| Formula | Space group | System | Theory | Remark | Result |
|---|---|---|---|---|---|
| Na2BO2(OH) | #62 | - | HSE06 | - | optical dielectric constant 2.25; n 1.50; birefringence magnitude 0.115; reflectance R (hν < Eg) 0.040; electronic polarizability αe 5.12 Å³ per formula unit |
| LiAcOTe | #129 | - | r2SCAN | - | energy above the convex hull 0.0 meV/atom; cohesive energy (E_coh) 5.07 eV atom⁻¹; calculated density 6.74 g/cm^3; formation enthalpy with spin-orbit coupling -2.510 eV atom⁻¹ |
| AuAlTe2 | P42/m | - | r²SCAN+rVV10 | - | valence-band separation Ev1 − Ev2 0.42 eV |
| Rh2HfGa | I4/mmm | - | r2SCAN | - | formation energy -1.0 eV atom⁻¹ |
| CuIn2AsS2 | #119 | - | HSE06 | - | calculated electronic band gap 0.7 eV |
| AlPaCl8 | #82 | S on the Cl site (SCl) | r²SCAN+rVV10 | - | acceptor emission bandwidth at RT 0.52 eV |
| ilmenite-type ZnTiO3 | R-3 | - | r2SCAN | - | VBM shift per unit temperature at 300 K excluding lattice expansion 0.32 meV/K; zero-point renormalization of the valence band maximum at fixed lattice parameters 258 meV; electron–phonon renormalisation of the valence band maximum at 300 K with fixed lattice parameters 301 meV |
| Cs2Ni3S4 | #194 | evaluated at temperature T = 600 K | r²SCAN+rVV10 | - | median heat-carrier speed in the least thermally conductive direction 1.7 km s⁻¹; median lifetime of phonons carrying heat along the worst-conducting direction 6.8 ps |
| ilmenite-type CuVO3 | R-3 | Cl on O's site | r²SCAN with HSE06 band edges | further charges may be stable | zero-phonon line (ZPL) for hole capture at q = 0 0.98 eV; relaxation energy E_rel (hole capture, initial charge 0) 0.20 eV; mean energy of the phonons coupled to hole capture by a centre of charge 0 46 meV; Huang–Rhys factor S (lower bound, hole capture, q = 0) 4.4; crossing-point barrier for nonradiative multiphonon hole capture by the center in charge state 0 0.75 eV; photoluminescence peak energy for radiative recombination of a valence-band hole with the defect in charge state 0 0.78 eV |
| Mg3Au4Zn4 | Immm | - | r2SCAN | - | ħω_p 6.24 eV; RMS Fermi velocity 9.12 ×10⁵ m/s; resistivity–mean free path product (ρλ) 12.5 ×10⁻¹⁶ Ω m²; minimum plasma frequency 5.72 eV; max. plasma freq. 6.78 eV; ρλ product along the best axis 11.9 ×10⁻¹⁶ Ω m² |
| AgKMnTe2 | I-4m2 | - | GAM | - | magnetic moment per atom 0.0 μB per atom |
| lithiotantite (LiTa3O8) | - | neutral O vacancy (VO), Wyckoff 4e, x = 0.15, y = 0.07, z = 0.45, oxygen-rich growth conditions | r2SCAN | - | unrelaxed E_form 6.42 eV; change in total magnetic moment 0.0 μ_B |